IrPdCuGa (#216), at 2.5 GPa | DFT-HSE06 | softest optical mode frequency at q = 0 (negative if unstable): 156.4 cm^-1
TiSnS2Te2 (#156) | optPBE-vdW | softest optical mode frequency at q = 0 (negative if unstable): 19.09 cm^-1
In5P4Sb (#119), -3% biaxial strain in the (001) plane | DFT-PBEsol | softest optical mode frequency at q = 0 (negative if unstable): 31.28 cm^-1
In3BP2Sb2 (Cm) | DFT-PBEsol | softest optical mode frequency at q = 0 (negative if unstable): -129.4 cm^-1
Y2CS (#194) | DFT-PBEsol | softest optical mode frequency at q = 0 (negative if unstable): 66.96 cm^-1
RbKHgTe (F-43m) | AM05 | softest optical mode frequency at q = 0 (negative if unstable): 33.85 cm^-1
Li3LaSb2 (#164), on the lattice of Li3LaBi2 | DFT-PBEsol | softest optical mode frequency at q = 0 (negative if unstable): 81.06 cm^-1
Rb4GaI5 (I4) | DFT-PBEsol | softest optical mode frequency at q = 0 (negative if unstable): 29.00 cm^-1 | one-third of the trace of the high-frequency dielectric tensor: 3.390 | isotropically averaged refractive index n(λ → ∞): 1.841 | n_e − n_o: -0.019